antiperovskite Ba<sub>3</sub>SnO by r2SCAN+rVV10 → unit cell volume (5 atoms) 160.7 Å³
TiMoAlN (space group P-6m2) by r2SCAN → unit cell volume 104.2 Å³, number of atoms in the cell 8
W<sub>3</sub>O<sub>8</sub> (space group Cmmm) by AM05 → unit cell volume 251.1 Å³, number of atoms in the cell 22, volume per atom 11.41 Å³
Mg<sub>3</sub>MoO<sub>6</sub> (space group R3) by PBEsol → unit cell volume (hexagonal axes) 313.6 Å³, number of atoms in the cell 30
SrPdCdGa<sub>2</sub> (space group P4/nmm) by PBEsol → unit cell volume 211.6 Å³, number of atoms in the cell 10
mercuric telluride (space group P6<sub>3</sub>mc) by Stillinger-Weber (force field) → unit cell volume 404.4 Å³, number of atoms in the cell 12
2H-tungsten diselenide by rVV10 → unit cell volume (Z = 2) 128.3 Å³
LiRh<sub>2</sub>As (space group Fm-3m) by r2SCAN → unit cell volume (Z = 4) 206.5 Å³
BaAl<sub>2</sub>F<sub>8</sub> (space group C2/m) by r2SCAN → unit cell volume 302.3 Å³, number of formula units Z 2
Ca<sub>3</sub>InP<sub>3</sub> (space group Pnma) by HSEsol → unit cell volume (Z = 4) 657.2 Å³, volume per atom 23.47 Å³
CaNiN<sub>2</sub> (space group Amm2) by r2SCAN → unit cell volume (Z = 2) 93.68 Å³
V<sub>6</sub>Fe<sub>5</sub>Ni (space group Immm) by r2SCAN → unit cell volume (24 atoms) 302.6 Å³, volume per atom 12.61 Å³